DFT results

Pd6AgAu3 in P21/m | DFT (r2SCAN) | volume of the conventional unit cell: 319.0 Å³ | number of atoms in the cell: 20
CuAlSn2O6 in R3 | hybrid DFT (HSE06) | volume of the conventional unit cell (hexagonal axes, Z = 3): 325.1 Å³ | volume per atom: 10.84 Å³
InAl3As4 in Pmm2 | GFN1-xTB (tight binding) | volume of the conventional unit cell: 180.7 Å³ | number of atoms in the cell: 8
Ba3Sr3Sb2N2 in P63/mmc | DFT (r2SCAN) | volume of the conventional unit cell: 610.6 Å³ | number of formula units Z: 2
Y2NiZnC in P4/mmm | DFT (r2SCAN) | volume of the conventional unit cell (5 atoms): 90.54 Å³
calcium tungstate (CaWO4) in I41/amd | DFT (r2SCAN) | volume of the conventional unit cell: 360.7 Å³ | number of formula units Z: 4
BaAg2Ge3 in P6/mmm | optB88-vdW | volume of the conventional unit cell (Z = 1): 137.3 Å³
NaCuMgTiO4 in P21/m | r2SCAN+U | volume of the conventional unit cell (Z = 2): 175.4 Å³ | volume per atom: 10.96 Å³
α-tellurium dioxide in P41212 | DFT (r2SCAN) | volume of the conventional unit cell: 180.7 Å³ | number of formula units Z: 4
CsNi30Sn6Te12 in Cmmm | r2SCAN+rVV10 | volume of the conventional unit cell (Z = 2): 1994 Å³
titanium difluoride (TiF2) in R3m | DFT (LDA) | volume of the conventional unit cell (hexagonal axes): 96.15 Å³ | number of atoms in the cell: 9 | volume per atom: 10.68 Å³
Sr2InN in Cmcm | r2SCAN+rVV10 | volume of the conventional unit cell: 410.2 Å³ | number of atoms in the cell: 16
RbCaLuF6 in P-6 | TM | volume of the conventional unit cell (9 atoms): 121.2 Å³
Li2ZrBr4Cl2 in C2/c | DFT (r2SCAN) | volume of the conventional unit cell (Z = 4): 976.0 Å³
beta-molybdenum digermanide | DFT-PBE | volume of the conventional unit cell: 92.09 Å³ | number of atoms in the cell: 6 | volume per atom: 15.35 Å³
VWTaRu in F-43m | MS2 | volume of the conventional unit cell (16 atoms): 236.8 Å³
Ir2Ag3PtNi2Al8 in Amm2 | PET-OMat-S (machine-learned potential) | volume of the conventional unit cell (Z = 2): 460.4 Å³
cyanogen (C2N2) in Pbca | r2SCAN+rVV10 | volume of the conventional unit cell: 255.2 Å³ | number of atoms in the cell: 16 | volume per atom: 15.95 Å³
Ag2PbCdF6 in P21/c | DFT (r2SCAN) | volume of the conventional unit cell (20 atoms): 318.6 Å³
In3GaSbAs3 in P3m1 | hybrid DFT (HSE06) | volume of the conventional unit cell (8 atoms): 229.5 Å³
CaNi3In2 in P6/mmm | DFT-PBEsol | volume of the conventional unit cell (Z = 1): 103.4 Å³ | volume per atom: 17.23 Å³
K2MnPdCl6 in P21/m | r2SCAN+U | volume of the conventional unit cell (20 atoms): 485.8 Å³
BaAsH in P21/m | PBEsol+SOC | volume of the conventional unit cell: 150.3 Å³ | number of formula units Z: 2
Y2N in R-3m | DFT (r2SCAN) | volume of the conventional unit cell (hexagonal axes, Z = 3): 188.8 Å³
Sb2TeSe2 in R-3m | r2SCAN+D3 | volume of the conventional unit cell (hexagonal axes): 433.1 Å³ | number of formula units Z: 3 | volume per atom: 28.87 Å³
Cu4Mn2SiGeS8 in Pm | MACE-MPA-0 (machine-learned potential) | volume of the conventional unit cell (16 atoms): 305.3 Å³ | volume per atom: 19.08 Å³
Heusler VRu2Ga | DFT (r2SCAN) | volume of the conventional unit cell: 213.8 Å³ | number of formula units Z: 4 | volume per atom: 13.36 Å³
Ba2SrTi3O9 in Pmm2 | DFT-PBE | volume of the conventional unit cell (Z = 1): 196.5 Å³
LaTiNO2 in I212121 | DFT-PBE | volume of the conventional unit cell: 250.9 Å³ | number of formula units Z: 4
PbB4O7 in Pmn21 | SCAN | volume of the conventional unit cell: 204.5 Å³ | number of atoms in the cell: 24
MgCrBr6 in R-3 | DFT (r2SCAN) | volume of the conventional unit cell (hexagonal axes): 625.8 Å³ | number of atoms in the cell: 24 | volume per atom: 26.07 Å³
Ruddlesden–Popper Li2SrNb2O7 in I4/mmm | AM05 | volume of the conventional unit cell (24 atoms): 285.3 Å³